* CePt in Cmcm: r2SCAN cohesive energy per atom 6.03 eV/atom, DOS at the Fermi level 1.84 per eV per atom, γ_band 8.66 mJ/(mol K²), ρ 11.54 g/cc, E_form (SOC) -1.184 eV/atom; vs lab value: Sommerfeld coefficient 100 mJ/(mol K²) (CrB type, low-temperature value, magnetically ordered state), formation enthalpy -207.6 kJ/mol (298 K, high temperature calorimetry)
* Cm3ReN6 in Cmc21: r2SCAN distance to the convex hull 28 meV per atom, cohesive energy per atom 5.77 eV/atom, DOS at the Fermi level 0.34 per eV per atom, γ_band 0.96 ×10⁻⁴ k_B/K per atom, ρ 11.21 g/cc, M_tot 19 μB per formula unit